DFT results

We ran DFT-r2SCAN on a gallium self-interstitial complexed with aluminum on the gallium site in wurtzite gallium(III) nitride (space group P6<sub>3</sub>mc, hexagonal) (remark: Al_Ga–Ga_i(+3) has rearranged away from the named sites) and found that its pair binding energy (positive means attraction) for Al<sub>Ga</sub><sup>0</sup> + Ga<sub>i</sub><sup>+3</sup> ⇌ (Al<sub>Ga</sub>-Ga<sub>i</sub>)<sup>+3</sup> is 0.45 eV.

We ran DFT-r2SCAN on hydrogen in an interstitial position complexed with niobium on the hafnium site in monoclinic hafnia (space group P2<sub>1</sub>/c, monoclinic) and found that its pair binding energy (positive means attraction) for Nb<sub>Hf</sub><sup>+1</sup> + H<sub>i</sub><sup>+1</sup> ⇌ (Nb<sub>Hf</sub>-H<sub>i</sub>)<sup>+2</sup> is -0.14 eV, its pair binding energy (positive means attraction) for Nb<sub>Hf</sub><sup>0</sup> + H<sub>i</sub><sup>+1</sup> ⇌ (Nb<sub>Hf</sub>-H<sub>i</sub>)<sup>+1</sup> is 0.07 eV, its pair binding energy (positive means attraction) for Nb<sub>Hf</sub><sup>+1</sup> + H<sub>i</sub><sup>-1</sup> ⇌ (Nb<sub>Hf</sub>-H<sub>i</sub>)<sup>0</sup> is 0.83 eV, its pair binding energy (positive means attraction) for Nb<sub>Hf</sub><sup>0</sup> + H<sub>i</sub><sup>-1</sup> ⇌ (Nb<sub>Hf</sub>-H<sub>i</sub>)<sup>-1</sup> is 0.38 eV and its pair binding energy (positive means attraction) for Nb<sub>Hf</sub><sup>-1</sup> + H<sub>i</sub><sup>-1</sup> ⇌ (Nb<sub>Hf</sub>-H<sub>i</sub>)<sup>-2</sup> is -0.12 eV.

We ran DFT-HSE06 on sulfur on the phosphorus site complexed with a phosphorus-on-indium antisite defect in zinc blende indium(III) phosphide (space group F-43m, cubic) and found that its pair binding energy (positive means attraction) for Fermi energy at the valence band edge is -1.06 eV, its pair binding energy (positive means attraction) for Fermi energy at mid-gap is 0.30 eV, its pair binding energy (positive means attraction) for Fermi energy at the conduction band edge is 1.02 eV and its pair binding energy (positive means attraction) for neutral defects is 1.02 eV.

We ran DFT-r2SCAN on substitutional nitrogen complexed with substitutional magnesium in cubic diamond (carbon) and found that its pair binding energy (positive means attraction) for Mg<sub>C</sub><sup>0</sup> + N<sub>C</sub><sup>+1</sup> ⇌ (Mg<sub>C</sub>-N<sub>C</sub>)<sup>+1</sup> is 3.15 eV, its pair binding energy (positive means attraction) for Mg<sub>C</sub><sup>-1</sup> + N<sub>C</sub><sup>+1</sup> ⇌ (Mg<sub>C</sub>-N<sub>C</sub>)<sup>0</sup> is 3.92 eV and its pair binding energy (positive means attraction) for Mg<sub>C</sub><sup>-2</sup> + N<sub>C</sub><sup>+1</sup> ⇌ (Mg<sub>C</sub>-N<sub>C</sub>)<sup>-1</sup> is 4.69 eV.

When tellurium on the arsenic site complexed with tellurium on the arsenic site in zinc blende aluminum arsenide is calculated with DFT-r2SCAN, the pair binding energy (positive means attraction) for Te<sub>As</sub><sup>+1</sup> + Te<sub>As</sub><sup>+1</sup> ⇌ (Te<sub>As</sub>-Te<sub>As</sub>)<sup>+2</sup> is -0.36 eV.

We ran DFT-HSE06 on germanium on the yttrium site complexed with aluminum on the yttrium site in cubic yttria (space group Ia-3, cubic) and found that its pair binding energy (positive means attraction) for Al<sub>Y</sub><sup>+1</sup> + Ge<sub>Y</sub><sup>+1</sup> ⇌ (Al<sub>Y</sub>-Ge<sub>Y</sub>)<sup>+2</sup> is 0.61 eV, its pair binding energy (positive means attraction) for Al<sub>Y</sub><sup>0</sup> + Ge<sub>Y</sub><sup>+1</sup> ⇌ (Al<sub>Y</sub>-Ge<sub>Y</sub>)<sup>+1</sup> is 0.56 eV and its pair binding energy (positive means attraction) for Al<sub>Y</sub><sup>0</sup> + Ge<sub>Y</sub><sup>-1</sup> ⇌ (Al<sub>Y</sub>-Ge<sub>Y</sub>)<sup>-1</sup> is 0.67 eV.

We ran PBE0 on tantalum on the hafnium site complexed with aluminum on the zirconium site in ordered Hf<sub>0.5</sub>Zr<sub>0.5</sub>O<sub>2</sub> (space group Pc, monoclinic) (chemically ordered alloy) (remark: the host may rearrange around Al_Zr–Ta_Hf(+2); the host may rearrange around Al_Zr(+1)) and found that its pair binding energy (positive means attraction) for Al<sub>Zr</sub><sup>+1</sup> + Ta<sub>Hf</sub><sup>+1</sup> ⇌ (Al<sub>Zr</sub>-Ta<sub>Hf</sub>)<sup>+2</sup> is 0.10 eV.

We ran DFT-r2SCAN on a cadmium monovacancy complexed with silver on the cadmium site in zinc blende cadmium telluride (space group F-43m, cubic) (remark: Ag_Cd–v_Cd can rearrange into a lower defect) and found that its pair binding energy (positive means attraction) for Ag<sub>Cd</sub><sup>-1</sup> + V<sub>Cd</sub><sup>0</sup> ⇌ (Ag<sub>Cd</sub>-V<sub>Cd</sub>)<sup>-1</sup> is 0.28 eV and its pair binding energy (positive means attraction) for Ag<sub>Cd</sub><sup>-1</sup> + V<sub>Cd</sub><sup>-1</sup> ⇌ (Ag<sub>Cd</sub>-V<sub>Cd</sub>)<sup>-2</sup> is -0.07 eV.